GeC7 (Amm2)
functional: PBE
unit cell volume (16 atoms): 116.6 Å³

Al5C3N (P6_3mc)
functional: LDA
unit cell volume (Z = 2): 200.0 Å³